Computed values

Within r2SCAN+rVV10, BaGdCuSe₃ in Cmcm is found to have a conventional cell volume (24 atoms) of 619.2 Å³.

ordered CsGeCl₂.₅Br₀.₅ in Cmmm was studied in GGA-PBEsol, where its conventional cell volume equals 582.9 Å³ and its number of atoms in the cell equals 20.

Within GGA-PBEsol, Sc₄C₃ in R3̄m is found to have a conventional cell volume (hexagonal axes, 21 atoms) of 328.6 Å³ and a volume per atom of 15.65 Å³.

Al₃AsSb₂ in Imm2 was studied in PET-OMat-S (machine-learned potential), where its conventional cell volume (Z = 2) equals 333.9 Å³.

Within r²SCAN, Sc₃ZrO₆ in P2₁/m is found to have a conventional cell volume of 221.4 Å³, a number of formula units Z of 2 and a volume per atom of 11.07 Å³.

Within r2SCAN+rVV10, Cs₃Er₂PuS₆ in C2/m is found to have a conventional cell volume (Z = 2) of 688.3 Å³.

V₂PtNi₃ in P4/mmm was studied in r²SCAN, where its conventional cell volume (6 atoms) equals 72.87 Å³.

A15 Nb₃Ga was studied in PET-OMat-S (machine-learned potential), where its conventional cell volume equals 140.0 Å³ and its number of formula units Z equals 2.